* monoclinic VSr2O4 in P2_1/c, monoclinic: r²SCAN+U θCW 2.0 K [measured: VSr2O4 (tetragonal, I4/mmm): Curie-Weiss temperature 47 K (polycrystal, Curie-Weiss fit above 100 K, SQUID magnetometry)]